Calculated properties

cubic LaCuO₃ by RPA@r2SCAN => formation energy -2.13 eV/atom
orthorhombic Ge1 S3 Sn2 (space group Pnma) by HSEsol => formation energy -0.39 eV/atom
orthorhombic Mo3 Ru1 V4 (space group Pmmm) by r²SCAN => formation energy -0.23 eV/atom
ilmenite magnesium titanate by rVV10 => formation energy -3.18 eV/atom [measured: formation enthalpy = -1573 kJ/mol (geikielite, rhombohedral, 298 K)]